DFT results

Calculations on orthorhombic Ag2CrF5 [Immm] with r2SCAN+U yield a mean phonon frequency of 241 cm-1, a Debye temperature of the mean phonon frequency of 462 K, a widest phonon gap of 0 cm-1, a zero point energy of 44.8 meV/atom and an isochoric specific heat at 298 K of 0.477 J/(g K).
With HSE06 hybrid DFT, we obtain for monoclinic MnTiO4 [P2_1/c] an electronic permittivity of 7.17, a refractive index of 2.68, a birefringence of 0.208, a reflectance below the gap of 0.208 and an electronic polarisability of 9.51 Å³ per formula unit.